Computed values

[DD-r2SCANH with spin-orbit coupling] hexagonal CaIn2P2 [P63/mmc]: DD-r2SCANH minimum direct gap minus fundamental gap = 0.20 eV
[DD-r2SCANH with spin-orbit coupling] RbLiI2 [Pna21]: DD-r2SCANH minimum direct gap minus fundamental gap = 0.00 eV
[DD-r2SCANH with spin-orbit coupling] β-gallium(III) oxide [C2/m]: DD-r2SCANH minimum direct gap minus fundamental gap = 0.00 eV
[DD-r2SCANH with spin-orbit coupling] half-Heusler HfPtSn: DD-r2SCANH minimum direct gap minus fundamental gap = 1.34 eV
[DD-r2SCANH with spin-orbit coupling] Hg2RhTaO6 [R-3]: DD-r2SCANH minimum direct gap minus fundamental gap = 1.03 eV